## ordered Sn$_{0.25}$Ge$_{0.25}$Si$_{0.5}$ (space group P$\bar{4}$m2, no. 115), temperature: 300
Boltzmann equation in PET-MAD, on a structure that the potential relaxed and DFT didn't results
Tr(κ$_{L}$)/3 at 300 K (BTE, ML interatomic potential): 58.96 W/m·K
κ$_{ph}$ at 300 K along the most thermally conductive direction, from the BTE using a machine learning potential (MLP): 61.86 W/m·K
lattice contribution to the thermal conductivity at 300 K, minimized over direction (Boltzmann equation, ML interatomic potential): 53.16 W/m·K
max/min LTC anisotropy at 300 K (MLIP-BTE): 1.16
average isotopically pure lattice thermal conductivity at 300 K (BTE, machine-learning potential): 72.67 W/m·K
mean relative phonon linewidth at 300 K (BTE, machine-learning potential): 0.25 %

## Y$_{4}$Ni$_{3}$ZrO$_{14}$ (space group R$\bar{3}$m, no. 166), temperature: 300, grain: 50
Boltzmann equation in PET-MAD, on a structure that the potential relaxed and DFT didn't results
Tr(κ$_{L}$)/3 at 300 K (BTE, ML interatomic potential): 3.67 W/m·K
κ$_{ph}$ at 300 K along the most thermally conductive direction, from the BTE using a machine learning potential (MLP): 3.89 W/m·K
lattice contribution to the thermal conductivity at 300 K, minimized over direction (Boltzmann equation, ML interatomic potential): 3.56 W/m·K
max/min LTC anisotropy at 300 K (MLIP-BTE): 1.09
average isotopically pure lattice thermal conductivity at 300 K (BTE, machine-learning potential): 3.68 W/m·K
mean relative phonon linewidth at 300 K (BTE, machine-learning potential): 3.46 %